First-principles data

Calculations on the point defect In_{Cd} in HgCd₂SeS₂ (Cmc2₁) with HSE06 hybrid DFT yield a transition level ε(+1/0) measured from the VBM of 1.38 eV and a transition level ε(+1/0) measured down from the CBM of 0.01 eV. With r2SCAN meta-GGA, we obtain for Pa2MoO6 (I4/mmm) a volume per atom of 12.2 A^3/atom. With rev-vdW-DF2, we obtain for Ba₂PtCu (R3m) a barrier height for layer gliding of 0.56 meV/Å^2 and an interlayer slip barrier (harder-to-shear interface if there are two) of 0.56 meV/Å^2. Calculations on LaY2Cu (P4/mmm) with r2SCAN meta-GGA yield a formation energy relative to the convex hull of 55 meV/atom, an energy of cohesion of 4.08 eV per atom and a ρ of 5.60 g/cm^3. With CHGNet 0.3.0 (machine-learned potential), we obtain for VIr3 (Pm-3m) (at 3 GPa) a lowest optical phonon frequency at Γ (imaginary shown as negative) of 66.07 cm-1. With r2SCAN+rVV10 with HSE06 band edges, we obtain for BiVO₄(010) [Pbcn] on a BeS(110) [F4̄3m] substrate a valence-band offset (BiVO₄ minus BeS) of -1.66 eV and a conduction-band offset (BiVO₄ minus BeS) of -2.19 eV. Calculations on PtIn₂(110) [Fm3̄m] grown on Cu(100) [Fm3̄m], fit 4 with r2SCAN+rVV10 yield a work of separation of 2.59 J/m², a minimum interfacial distance of 2.59 Å and a V_CPD of -0.171 eV. Calculations on Sr3Cu4Si4 (Immm) with r2SCAN meta-GGA yield a hyperbolic window width of 0.23 eV and an absorptive part ε2 of the interband dielectric function averaged from 800 to 2500 nm of 24. Calculations on YScO₂Se (P2₁/m) with r2SCAN meta-GGA yield an electron mass 12° off the c-axis of 0.60 m_e, a me* at 12° from the (100) plane normal of 0.95 m_e and an electron effective mass me* along the b direction of 0.96 m_e. Calculations on Ag₂Zn (I4/mmm) with r2SCAN meta-GGA yield a CIELAB lightness of 97, a CIELAB a* of -7, a CIE 1976 b* coordinate of 20 and a C* of 22. Calculations on LiTaIrAl (F4̄3m) (+4.5% equibiaxial strain in (001)) with DFT-LDA (remark: doubtful: the gap is so narrow that the bands may be crossed or inverted) yield a calculated band gap of 0.12 eV. Calculations on NaCuO₂ (C2/m) (for T = 600 K) with r2SCAN meta-GGA yield an a-axis lattice thermal conductivity of 2.7 W/m-K, a κL,b of 18 W/m-K and a c-axis phonon thermal conductivity kph of 3.4 W/m-K. With r2SCAN meta-GGA, we obtain for RhIr₄Al₅ (P4/mmm) a N_4d(EF) of Rh in states/(eV·Rh atom) of 0.48, a N_5d(EF) of Ir in states/(eV·Ir atom) of 0.21 and a N_3p(EF) of Al in states/(eV·Al atom) of 0.075. Calculations on Rb₃CePm₂S₆ (C2/m) with r2SCAN+rVV10 (remark: 4f levels left out) yield a formation energy relative to the convex hull of 0.0 meV/atom, a ρ of 4.21 g/cm^3 and a net magnetisation (Pm-4f moments not included) of 1 μB per formula unit. Calculations on NbAl₂ (Pnma) with r2SCAN meta-GGA yield a magnetic moment of 0.00 μ_B/atom. Calculations on La₂Zn₃Ga₅ (P4̄m2) with r2SCAN meta-GGA yield a CIELAB lightness of 83, a CIELAB a* of 1, a CIE 1976 b* coordinate of 2 and a C* of 2.